Calculated properties

When wurtzite zinc oxide (P63mc) is calculated with DFT-r2SCAN, the effective mass of conduction electrons within the a–b plane is 0.21 m_0 and the electron effective mass along c is 0.20 m_0. Experimentally, it has an electron mass of 0.28 m_e (single crystal, in the basal plane, bare mass, magnetic field parallel to c, cyclotron resonance) and an electron mass of 0.28 m_e (wurtzite, along c, 300 K).
When Ga2CsH3P2O10 (P21/c) is calculated with DFT-r2SCAN, the electron effective mass along b is 0.42 m_0, the electron effective mass in a direction tilted 9 degrees from the a axis is 0.48 m_0 and the electron m* at 9° relative to the a–b plane normal is 0.58 m_0.
When AgIBr4 (C2/c) is calculated with r2SCAN+rVV10, the CB effective mass me* at 8° from the a* direction is 0.70 m_0, the conduction-band effective mass at 8° from the c axis is 0.96 m_0 and the electron effective mass along b is 11 m_0.
When CuGd2CsS4 (Cmcm) is calculated with r2SCAN+rVV10, the effective electron mass in the a direction is 0.37 m_0, the electron effective mass along b is 1.2 m_0 and the electron effective mass along c is 2.2 m_0.